Computed values

Cu4Mg8Al3GeSe16 in No. 111 by r2SCANh → total magnetization per formula unit 0.00 Bohr magnetons
Na2Li2TeO5 in No. 12 by r2SCAN+rVV10 → total magnetization per formula unit 0.00 Bohr magnetons